## hexagonal PdLaP(0001) surface in P63/mmc, a half-occupied layer of La termination above PdP
r2SCAN results
work function φ: 2.18 eV

## monoclinic SnTiF6 in P2/c
r2SCAN+rVV10 results
mean atoms-in-molecules (AIM) basin volume for Ti: 6.5 Å3
mean atoms-in-molecules (AIM) basin volume for Sn: 25.5 Å3
mean atoms-in-molecules (AIM) basin volume for F: 15.2 Å3

## monoclinic Hf2ScYP4 in P2/m
r2SCAN results
N(EF) including spin-orbit coupling: 0.36 per eV per atom
cohesive energy per atom with spin-orbit coupling (SOC): 5.80 eV per atom

## hexagonal Al9PtSr in P63/mmc
r2SCAN results
number of 5d electrons per platinum atom in filled states: 9.0
occupied Pt 5d band center relative to the Fermi level: -5.27 eV
number of 3p electrons per aluminum atom in filled states: 2.2
occupied Al 3p band center relative to the Fermi level: -3.86 eV

## tetragonal Ga4Ru5Ti in P4/mmm
r2SCAN results
mean net atomic charge of Ti from Bader analysis: 1.48 e
mean net atomic charge of Ru from Bader analysis: -0.71 e
mean net atomic charge of Ga from Bader analysis: 0.52 e

## monoclinic Ca4Sr2TeSe5 in C2
r2SCAN results
directional harmonic mean hole mass ⟨1/mh*⟩⁻¹: 0.440 m_e
highest zone-center phonon frequency of the computed cell: 227.8 cm⁻¹
formation energy referenced to the Immm phases of SrCa2Te3 and SrCa2Se3: 13.91 meV per atom

## rhombohedral B4N2PAs in R3m, ε_[0001] = -0.5%, uniaxial
HSE06 results
cell volume per atom: 9.1 Å3/atom

## orthorhombic SnCoMgO4 in Imma, at T = 600 K
r2SCAN+U results
median MFP of heat-carrying phonons: 66 nm
median group velocity of heat-carrying phonons: 3.6 km/s
median lifetime of heat-carrying phonons: 17 ps